PBEsol gives AuAg (P4/mmm) (remark: doubtful) a Gruneisen gamma at 300 K of 2.746.
PBEsol predicts that CsK3I4 (Pm-3m) (remark: doubtful) has a Gruneisen gamma at 300 K of 1.697.